Simulation summary

## ZrNiAg2 [Pmma, orthorhombic]
r2SCAN results
net spin moment: 0.00 μB/atom